Simulation summary

DFT (r2SCAN) run on Cu2Au2Zn [C2/m] finished: 450 nm reflectance = 46 %, 550 nm reflectance = 66 %, 633 nm reflectance = 85 %, 650 nm reflectance = 87 %
DFT (r2SCAN) run on Ta₄CN [C2/m] finished: 450 nm reflectance = 48 %, 550 nm reflectance = 51 %, 633 nm reflectance = 53 %, 650 nm reflectance = 53 %
DFT (r2SCAN) run on La₃Pd₄Zn₂ [C2/m] finished: 450 nm reflectance = 44 %, 550 nm reflectance = 44 %, 633 nm reflectance = 53 %, 650 nm reflectance = 55 %
DFT (r2SCAN) run on Sc₄Pt₂AgGa [R3̄m] finished: 450 nm reflectance = 31 %, 550 nm reflectance = 31 %, 633 nm reflectance = 42 %, 650 nm reflectance = 45 %
DFT (r2SCAN) run on BaPd2Si [R-3m] finished: 450 nm reflectance = 44 %, 550 nm reflectance = 48 %, 633 nm reflectance = 53 %, 650 nm reflectance = 55 %
DFT (r2SCAN) run on Ba₂AuSn₃ [Fmmm] finished: 450 nm reflectance = 39 %, 550 nm reflectance = 45 %, 633 nm reflectance = 48 %, 650 nm reflectance = 48 %
DFT (r2SCAN) run on NaLaCu₂P₂ [P3̄m1] finished: 450 nm reflectance = 32 %, 550 nm reflectance = 36 %, 633 nm reflectance = 43 %, 650 nm reflectance = 44 %
DFT (r2SCAN) run on Y₂Zn₃Sn [Pmm2] finished: 450 nm reflectance = 42 %, 550 nm reflectance = 44 %, 633 nm reflectance = 51 %, 650 nm reflectance = 52 %